Ag3Mg9Y [C2/m]
functional: r2SCAN
maximum ρλ over the transport axes: 14.3 ×10⁻¹⁶ Ω m²

Zr4ZnGa [P4/mcc]
functional: r2SCAN
maximum ρλ over the transport axes: 20.9 ×10⁻¹⁶ Ω m²

Y5Au2In [I4/mcm]
functional: r2SCAN
maximum ρλ over the transport axes: 24.8 ×10⁻¹⁶ Ω m²
transport spin polarization: -7 %

Au6PdHf [C2/m]
functional: r2SCAN
maximum ρλ over the transport axes: 16.8 ×10⁻¹⁶ Ω m²

Sn3In [P2_1/m]
functional: r2SCAN
maximum ρλ over the transport axes: 15.4 ×10⁻¹⁶ Ω m²

CuTa2Si [Amm2]
functional: r2SCAN
maximum ρλ over the transport axes: 16.4 ×10⁻¹⁶ Ω m²

Pt4Rh4Nb [I4/mmm]
functional: r2SCAN
maximum ρλ over the transport axes: 8.47 ×10⁻¹⁶ Ω m²

ordered MnAs0.5P0.5 [Pmmn]
functional: r2SCAN
maximum ρλ over the transport axes: 36.9 ×10⁻¹⁶ Ω m²

CuPt4Sr2P3 [P-4m2]
functional: r2SCAN
maximum ρλ over the transport axes: 31.9 ×10⁻¹⁶ Ω m²

Sr2In2Ge3 [C2/m]
functional: r2SCAN
maximum ρλ over the transport axes: 85.0 ×10⁻¹⁶ Ω m²

RuCoW [Ima2]
functional: r2SCAN
maximum ρλ over the transport axes: 17.7 ×10⁻¹⁶ Ω m²
transport spin polarization: -12 %

Al6RhRu5 [Cmmm]
functional: r2SCAN
maximum ρλ over the transport axes: 8.49 ×10⁻¹⁶ Ω m²